1. Ir$_2$Al$_3$ intermetallic in P-4c2, #116: DFT (r2SCAN) volume of the conventional unit cell (20 atoms) 302.8 Å³, volume per atom 15.14 Å³
2. TiWCr$_2$C$_2$ (titanium tungsten chromium carbide) in P4mm, #99: PET-MAD-S 1.6 (machine-learned potential) cell volume 64.98 Å³, number of formula units Z 1
3. Fe2Pt3 in Fdd2: DFT (r2SCAN) unit-cell volume (40 atoms) 578.4 Å³
4. KPbVO$_4$ (potassium lead vanadium oxide) in P-1, #2: DFT (r2SCAN) unit cell volume (Z = 4) 472.9 Å³, volume per atom 16.89 Å³
5. CaLa$_2$MnO$_6$ (calcium lanthanum manganese oxide) in R-3, #148: DFT-PBEsol conventional cell volume (hexagonal axes) 382.7 Å³, number of formula units Z 3
6. MnAl$_{31}$O$_{48}$ (manganese aluminum oxide) in P1, #1: DFT (r2SCAN) cell volume V 684.0 Å³, number of atoms in the cell 80
7. MgCdH$_2$O$_2$F$_2$ in Pm, #6: DFT (r2SCAN) cell volume V 80.63 Å³, number of atoms in the cell 8, volume per atom 10.08 Å³
8. γ-WO$_3$: PET-MAD-S 1.6 (machine-learned potential) conventional cell volume 434.2 Å³, number of formula units Z 8
9. Li$_2$MgCdBi$_2$ intermetallic in P-4m2, #115: DFT (LDA) unit cell volume 151.5 Å³, number of formula units Z 1
10. CsLuMnS$_3$ (cesium lutetium manganese sulfide) in Cmcm, #63: DFT (r2SCAN) unit cell volume 647.8 Å³, number of atoms in the cell 24
11. In$_2$TeSe in P6$_3$mc, #186: r2SCAN+D3(BJ) volume of the unit cell 262.6 Å³, number of formula units Z 2
12. Y12MgFe6 in Im-3: DFT (r2SCAN) volume of the conventional unit cell (Z = 2) 967.5 Å³
13. Tl$_2$ZnF$_4$ (thallium zinc fluoride) in I4/mmm, #139: DFT (r2SCAN) unit cell volume 234.0 Å³, number of formula units Z 2
14. Rb₃RhCl₆ in P-3m1, No. 164: SevenNet-0 (machine-learned potential) unit-cell volume 367.1 Å³, number of formula units Z 1
15. Sr$_{15}$LaTa$_7$TcO$_{24}$N$_8$ in P1, #1: r2SCANh unit cell volume (Z = 1) 818.2 Å³, volume per atom 14.61 Å³
16. Ba$_2$UCoO$_6$ (barium uranium cobalt oxide) in Fm-3m, #225: MACE-MPA-0 (machine-learned potential) cell volume (40 atoms) 609.9 Å³
17. Cs$_2$BaCl$_4$ (cesium barium chloride) in I-42d, #122: r2SCAN+rVV10 cell volume V 938.8 Å³, number of formula units Z 4
18. Mn$_6$ZnSn intermetallic in Pm, #6: DFT-PBEsol unit cell volume (Z = 1) 101.5 Å³
19. HgMnV$_3$O$_{10}$ (mercury manganese vanadium oxide) in C2/m, #12: PBE+U unit cell volume (Z = 4) 838.8 Å³
20. SrAg$_2$P (strontium silver phosphide) in I-4m2, #119: DFT-PBEsol cell volume V 184.4 Å³, number of formula units Z 2, volume per atom 23.05 Å³
21. LiMnGe (lithium manganese germanide) in P6$_3$/mmc, #194: DFT (r2SCAN) conventional cell volume 92.28 Å³, number of atoms in the cell 6
22. ZrHgSe$_2$ (zirconium mercury selenide) in R-3m, #166: PET-OMAD-S (machine-learned potential) unit cell volume (hexagonal axes, 12 atoms) 305.5 Å³
23. Rh3CrAs4 in Pm: PET-OMat-S (machine-learned potential) unit cell volume (Z = 1) 125.8 Å³
24. Sb2Te2Se in R3m: HSE06+D3 volume of the conventional unit cell (hexagonal axes) 435.3 Å³, number of formula units Z 3, volume per atom 29.02 Å³
25. Ni$_6$Sn$_2$BiSb (nickel tin bismuth antimonide) in Pmm2, #25: DFT (r2SCAN) unit-cell volume (10 atoms) 157.6 Å³, volume per atom 15.76 Å³
26. Ru$_2$GeO in R3m, #160: r2SCAN+rVV10 cell volume (hexagonal axes, 12 atoms) 155.2 Å³
27. AgCd$_2$GaTe$_4$ (silver cadmium gallium telluride) in I-42m, #121: r2SCAN+rVV10 cell volume 517.4 Å³, number of formula units Z 2
28. AlBN$_2$ in P-3m1, #164: PBE+D4 unit-cell volume 96.07 Å³, number of formula units Z 2
29. LiNbCoAl intermetallic in P4/nmm, #129: DFT-PBEsol unit-cell volume (Z = 2) 106.6 Å³, volume per atom 13.32 Å³
30. CaMg$_2$Sb$_2$ (calcium magnesium antimonide) in P-3m1, #164: PET-MAD-S 1.6 (machine-learned potential) cell volume 142.1 Å³, number of atoms in the cell 5
31. W$_6$Mo$_4$Ni$_5$ intermetallic in P4$_2$/mnm, #136: DFT-PBE unit cell volume 426.0 Å³, number of atoms in the cell 30
32. Hf₂SiPTe₂ in P-4m2, No. 115: optB88-vdW cell volume V 138.0 Å³, number of atoms in the cell 6